PBEsol+DMFT gives Mg3ZnZr4Rh4 (I4mm) an electronic heat capacity coefficient γ of 16.50 mJ/(mol K²).
PBEsol+DMFT predicts that intermetallic Cu3Ni3Li2 (R-3m, rhombohedral) (superlattice with a 2 + 2 repeat) has an electronic heat capacity coefficient γ of 38.488 mJ/(mol K²).
r²SCAN gives MgCuSi2P4 (I-4, tetragonal) an energy above hull of 86 meV/atom, a cohesive energy of 3.86 eV/atom, a states at Fermi level of 0.60 per eV per atom, an unenhanced Sommerfeld coefficient of 11.28 mJ/(mol K²) and a density of 2.88 g/cm³.
r²SCAN predicts that the silver rhodium fluoride Ag6RhF12 (R-3, rhombohedral) has an energy above hull of 0.0 meV/atom, a cohesive energy of 3.16 eV/atom, a states at Fermi level of 0.30 per eV per atom, an unenhanced Sommerfeld coefficient of 13.7 mJ/(mol K²) and a density of 5.88 g/cm³.
r2SCAN+U predicts that TiSnNbO6 (P-31c) has an isochoric heat capacity (50 K) of 18.9 J/(mol K), an isochoric heat capacity (100 K) of 61.2 J/(mol K), an isochoric heat capacity (200 K) of 135.0 J/(mol K), an isochoric heat capacity (298 K) of 173.7 J/(mol K), an isochoric heat capacity (600 K) of 209.7 J/(mol K) and an isochoric heat capacity (1000 K) of 218.7 J/(mol K).
r²SCAN predicts that intermetallic VIr5Al4 (P4/mmm, tetragonal) has an energy above hull of 15 meV/atom, a cohesive energy of 6.40 eV/atom, a states at Fermi level of 0.21 per eV per atom, an unenhanced Sommerfeld coefficient of 5.0 mJ/(mol K²), a density of 13.76 g/cm³ and a formation energy with spin-orbit coupling of -0.912 eV/atom.
r²SCAN gives marcasite-type osmium ditelluride (OsTe2) an isochoric heat capacity (50 K) of 20.1 J/(mol K), an isochoric heat capacity (100 K) of 49.2 J/(mol K), an isochoric heat capacity (200 K) of 66.9 J/(mol K), an isochoric heat capacity (298 K) of 71.1 J/(mol K), an isochoric heat capacity (600 K) of 73.8 J/(mol K) and an isochoric heat capacity (1000 K) of 74.4 J/(mol K).
r²SCAN gives intermetallic Zr12CuAl3 (P4/mmm, tetragonal) an energy above hull of 39 meV/atom, a cohesive energy of 5.40 eV/atom, a states at Fermi level of 0.92 per eV per atom, an unenhanced Sommerfeld coefficient of 34.7 mJ/(mol K²) and a density of 6.21 g/cm³.
r²SCAN gives 12R-Ba4ZrRu3O12 a vibrational entropy (50 K) of 46 J/(mol K), a vibrational entropy (100 K) of 142 J/(mol K), a vibrational entropy (200 K) of 328 J/(mol K), a vibrational entropy (298 K) of 476 J/(mol K), a vibrational entropy (600 K) of 788 J/(mol K) and a vibrational entropy (1000 K) of 1034 J/(mol K).
PBEsol+DMFT gives intermetallic Mo3Ag4Cu (P2/m, monoclinic) an electronic heat capacity coefficient γ of 17.296 mJ/(mol K²).
r²SCAN gives intermetallic CaCuAu (C2/m, monoclinic) an energy above hull of 73 meV/atom, a cohesive energy of 3.63 eV/atom, a states at Fermi level of 0.33 per eV per atom, an unenhanced Sommerfeld coefficient of 2.34 mJ/(mol K²), a density of 8.26 g/cm³ and a formation energy with spin-orbit coupling of -0.501 eV/atom.
PBEsol+DMFT predicts that the (10-11) surface of Co3Ge2 (R-3m) (8.3 Å film) has an electronic heat capacity coefficient γ of 39.870 mJ/(mol K²).